r2SCAN+U gives Cu1 O4 Ru1 (P21/c, no. 14) a states at the Fermi level per eV per atom of its element (Cu 3d) of 0.092, a states at the Fermi level per eV per atom of its element (Ru 4d) of 0.51 and a states at the Fermi level per eV per atom of its element (O 2p) of 0.19.

r²SCAN predicts that Ba1 Ge1 Pt2 Si1 (P4/nmm, no. 129) has a states at the Fermi level per eV per atom of its element (Ba 5d) of 0.47, a states at the Fermi level per eV per atom of its element (Pt 5d) of 0.30, a states at the Fermi level per eV per atom of its element (Ge 4s) of 0.048, a states at the Fermi level per eV per atom of its element (Ge 4p) of 0.46 and a states at the Fermi level per eV per atom of its element (Si 3p) of 0.54.

r²SCAN gives Cr1 Ir1 Rh1 V1 (Pmmm, no. 47) a states at the Fermi level per eV per atom of its element (V 3d) of 1.09, a states at the Fermi level per eV per atom of its element (Cr 3d) of 0.62, a states at the Fermi level per eV per atom of its element (Rh 4d) of 0.32 and a states at the Fermi level per eV per atom of its element (Ir 5d) of 0.28.

r²SCAN predicts that RuAuAl2 (P4/mmm) has a states at the Fermi level per eV per atom of its element (Ru 4d) of 0.42, a states at the Fermi level per eV per atom of its element (Au 5d) of 0.090 and a states at the Fermi level per eV per atom of its element (Al 3p) of 0.17.

r²SCAN predicts that LaRhZnGe2 (I-4m2) has a states at the Fermi level per eV per atom of its element (La 5d) of 0.62, a states at the Fermi level per eV per atom of its element (La 4f) of 0.085, a states at the Fermi level per eV per atom of its element (Rh 4d) of 0.69, a states at the Fermi level per eV per atom of its element (Zn 3d) of 0.019, a states at the Fermi level per eV per atom of its element (Ge 4s) of 0.038 and a states at the Fermi level per eV per atom of its element (Ge 4p) of 0.31.

r²SCAN predicts that MgMnCu4Al2 (I41/amd) has a states at the Fermi level per eV per atom of its element (Mn 3d) of 0.47, a states at the Fermi level per eV per atom of its element (Cu 3d) of 0.070 and a states at the Fermi level per eV per atom of its element (Al 3p) of 0.36.

r²SCAN predicts that AgZnAl2 (C2/m) has a states at the Fermi level per eV per atom of its element (Ag 4d) of 0.056, a states at the Fermi level per eV per atom of its element (Zn 3d) of 0.011 and a states at the Fermi level per eV per atom of its element (Al 3p) of 0.26.

r²SCAN gives Ag3 Ba1 Mg2 (Cmcm, no. 63) a states at the Fermi level per eV per atom of its element (Ba 5d) of 0.96 and a states at the Fermi level per eV per atom of its element (Ag 4d) of 0.029.

r²SCAN predicts that YCu2Si2 (P4/nmm) has a states at the Fermi level per eV per atom of its element (Y 4d) of 0.47, a states at the Fermi level per eV per atom of its element (Cu 3d) of 0.12 and a states at the Fermi level per eV per atom of its element (Si 3p) of 0.32.

r²SCAN predicts that P1 S3 Se4 Y8 (R-3m, no. 166) has a states at the Fermi level per eV per atom of its element (Y 4d) of 0.62, a states at the Fermi level per eV per atom of its element (P 3p) of 0.054, a states at the Fermi level per eV per atom of its element (Se 4p) of 0.077 and a states at the Fermi level per eV per atom of its element (S 3p) of 0.046.

r²SCAN gives Mn4 Pd1 Ta5 (P4/mmm, no. 123) a states at the Fermi level per eV per atom of its element (Ta 5d) of 0.31, a states at the Fermi level per eV per atom of its element (Mn 3d) of 0.23 and a states at the Fermi level per eV per atom of its element (Pd 4d) of 0.25.

r2SCAN+rVV10 gives Fe1 Se3 Tl1 U1 (Cmcm, no. 63) a states at the Fermi level per eV per atom of its element (Tl 6s) of 0.002, a states at the Fermi level per eV per atom of its element (Tl 6p) of 0.075, a states at the Fermi level per eV per atom of its element (Fe 3d) of 1.20, a states at the Fermi level per eV per atom of its element (U 6d) of 0.35, a states at the Fermi level per eV per atom of its element (U 5f) of 0.90 and a states at the Fermi level per eV per atom of its element (Se 4p) of 0.073.

r²SCAN gives Cu4 Ge1 Si3 Sr2 (P-4m2, no. 115) a states at the Fermi level per eV per atom of its element (Sr 4d) of 0.35, a states at the Fermi level per eV per atom of its element (Cu 3d) of 0.14, a states at the Fermi level per eV per atom of its element (Ge 4s) of 0.079, a states at the Fermi level per eV per atom of its element (Ge 4p) of 0.33 and a states at the Fermi level per eV per atom of its element (Si 3p) of 0.51.

r2SCAN+rVV10 gives Bi4 Ca12 N3 S1 (Im-3m, no. 229) a states at the Fermi level per eV per atom of its element (Ca 3d) of 0.19, a states at the Fermi level per eV per atom of its element (Bi 6s) of 0.020, a states at the Fermi level per eV per atom of its element (Bi 6p) of 0.024, a states at the Fermi level per eV per atom of its element (N 2p) of 0.004 and a states at the Fermi level per eV per atom of its element (S 3p) of 0.002.

r²SCAN predicts that La3Cu2In4 (C2/m) has a states at the Fermi level per eV per atom of its element (La 5d) of 1.17, a states at the Fermi level per eV per atom of its element (La 4f) of 0.067, a states at the Fermi level per eV per atom of its element (Cu 3d) of 0.11, a states at the Fermi level per eV per atom of its element (In 5s) of 0.022 and a states at the Fermi level per eV per atom of its element (In 5p) of 0.29.

r²SCAN gives Cu2 Ga2 La1 Sc1 (P-3m1, no. 164) a states at the Fermi level per eV per atom of its element (La 5d) of 0.93, a states at the Fermi level per eV per atom of its element (La 4f) of 0.068, a states at the Fermi level per eV per atom of its element (Sc 3d) of 0.47, a states at the Fermi level per eV per atom of its element (Cu 3d) of 0.10, a states at the Fermi level per eV per atom of its element (Ga 4s) of 0.015 and a states at the Fermi level per eV per atom of its element (Ga 4p) of 0.41.

r²SCAN gives Ca2 Ge3 Pd1 Zn4 (P-4m2, no. 115) a states at the Fermi level per eV per atom of its element (Ca 3d) of 0.36, a states at the Fermi level per eV per atom of its element (Pd 4d) of 0.18, a states at the Fermi level per eV per atom of its element (Zn 3d) of 0.011, a states at the Fermi level per eV per atom of its element (Ge 4s) of 0.018 and a states at the Fermi level per eV per atom of its element (Ge 4p) of 0.30.

r²SCAN gives Ca4 Cu1 Zn1 (P4/mmm, no. 123) a states at the Fermi level per eV per atom of its element (Ca 3d) of 0.68, a states at the Fermi level per eV per atom of its element (Cu 3d) of 0.058 and a states at the Fermi level per eV per atom of its element (Zn 3d) of 0.007.

r²SCAN gives Ba2 Rh3 (Cmce, no. 64) a states at the Fermi level per eV per atom of its element (Ba 5d) of 0.18 and a states at the Fermi level per eV per atom of its element (Rh 4d) of 0.73.

r²SCAN gives Am2 Nb2 O7 (Cmc21, no. 36) a states at the Fermi level per eV per atom of its element (Am 6d) of 0.041, a states at the Fermi level per eV per atom of its element (Am 5f) of 2.10, a states at the Fermi level per eV per atom of its element (Nb 4d) of 0.47 and a states at the Fermi level per eV per atom of its element (O 2p) of 0.063.

r²SCAN gives Fe1 Mn1 (P4/mmm, no. 123) a states at the Fermi level per eV per atom of its element (Mn 3d) of 0.29 and a states at the Fermi level per eV per atom of its element (Fe 3d) of 0.38.

r2SCAN+rVV10 gives Bi2 Te1 Y3 (Immm, no. 71) a states at the Fermi level per eV per atom of its element (Y 4d) of 0.52, a states at the Fermi level per eV per atom of its element (Bi 6s) of 0.003, a states at the Fermi level per eV per atom of its element (Bi 6p) of 0.087, a states at the Fermi level per eV per atom of its element (Te 5s) of 0.003 and a states at the Fermi level per eV per atom of its element (Te 5p) of 0.054.

r²SCAN gives Ni3Pt4Zn2 (C2/m) a states at the Fermi level per eV per atom of its element (Ni 3d) of 0.88, a states at the Fermi level per eV per atom of its element (Pt 5d) of 0.38 and a states at the Fermi level per eV per atom of its element (Zn 3d) of 0.011.

r²SCAN predicts that SrYPt4 (F-43m) has a states at the Fermi level per eV per atom of its element (Sr 4d) of 0.40, a states at the Fermi level per eV per atom of its element (Y 4d) of 0.67 and a states at the Fermi level per eV per atom of its element (Pt 5d) of 0.54.

r²SCAN predicts that filled skutterudite LaPt4Ge12 has a states at the Fermi level per eV per atom of its element (La 5d) of 0.47, a states at the Fermi level per eV per atom of its element (La 4f) of 0.25, a states at the Fermi level per eV per atom of its element (Pt 5d) of 0.17, a states at the Fermi level per eV per atom of its element (Ge 4s) of 0.043 and a states at the Fermi level per eV per atom of its element (Ge 4p) of 0.64.

r²SCAN gives In1 Ni6 Ti1 (P4/mmm, no. 123) a states at the Fermi level per eV per atom of its element (Ti 3d) of 0.18, a states at the Fermi level per eV per atom of its element (Ni 3d) of 0.74, a states at the Fermi level per eV per atom of its element (In 5s) of 0.032 and a states at the Fermi level per eV per atom of its element (In 5p) of 0.10.

r²SCAN predicts that Nb7 Zr1 (R-3m, no. 166) has a states at the Fermi level per eV per atom of its element (Zr 4d) of 1.52 and a states at the Fermi level per eV per atom of its element (Nb 4d) of 1.31.

r²SCAN predicts that Ba2 Si4 Sr3 (P21/c, no. 14) has a states at the Fermi level per eV per atom of its element (Ba 5d) of 0.35, a states at the Fermi level per eV per atom of its element (Sr 4d) of 0.36 and a states at the Fermi level per eV per atom of its element (Si 3p) of 0.60.

r2SCAN+rVV10 gives CaLa4Te5 (I4/mmm) a states at the Fermi level per eV per atom of its element (Ca 3d) of 0.22, a states at the Fermi level per eV per atom of its element (La 5d) of 1.03, a states at the Fermi level per eV per atom of its element (La 4f) of 0.23, a states at the Fermi level per eV per atom of its element (Te 5s) of 0.003 and a states at the Fermi level per eV per atom of its element (Te 5p) of 0.070.

r²SCAN gives Al9 Ga2 La3 (Immm, no. 71) a states at the Fermi level per eV per atom of its element (La 5d) of 0.32, a states at the Fermi level per eV per atom of its element (La 4f) of 0.095, a states at the Fermi level per eV per atom of its element (Ga 4s) of 0.089, a states at the Fermi level per eV per atom of its element (Ga 4p) of 0.14 and a states at the Fermi level per eV per atom of its element (Al 3p) of 0.16.

r²SCAN predicts that CaCu2Sb2 (I4/mmm) has a states at the Fermi level per eV per atom of its element (Ca 3d) of 0.35, a states at the Fermi level per eV per atom of its element (Cu 3d) of 0.11, a states at the Fermi level per eV per atom of its element (Sb 5s) of 0.069 and a states at the Fermi level per eV per atom of its element (Sb 5p) of 0.56.

r²SCAN gives Ta2Ni9Zn (P4/mmm) a states at the Fermi level per eV per atom of its element (Ta 5d) of 0.095, a states at the Fermi level per eV per atom of its element (Ni 3d) of 0.063 and a states at the Fermi level per eV per atom of its element (Zn 3d) of 0.001.